Simulation summary

cubic Ga<sub>2</sub>NiCo [Fm-3m, No. 225] | r²SCAN | E<sub>hull</sub>: 33 meV/atom | cohesion energy: 4.05 eV/atom | electronic DOS g(E<sub>F</sub>): 0.23 per eV per atom | bare electronic specific heat coefficient γ: 2.16 mJ/(mol K²) | density ρ: 8.94 g/cm3
SrPd5As3 [Cmcm] | r²SCAN | E<sub>hull</sub>: 14 meV/atom | cohesion energy: 4.07 eV/atom | electronic DOS g(E<sub>F</sub>): 0.38 per eV per atom | bare electronic specific heat coefficient γ: 7.92 mJ/(mol K²) | density ρ: 8.41 g/cm3
MgZr12Al3 [Im-3m] | r²SCAN, harmonic | upper-to-lower edge frequency ratio of the lowest phonon band gap (r2SCAN, 1 if no gap): 1.17 | ZPVE (r²SCAN): 31.3 meV/atom | DFT (r2SCAN) vibrational entropy at T = 298 K: 523 J/(mol K)
cubic iron trihydride (FeH<sub>3</sub>) [Pm-3m, No. 221] | r²SCAN | E<sub>hull</sub>: 391 meV/atom | cohesion energy: 2.53 eV/atom | electronic DOS g(E<sub>F</sub>): 0.30 per eV per atom | bare electronic specific heat coefficient γ: 2.84 mJ/(mol K²) | density ρ: 5.17 g/cm3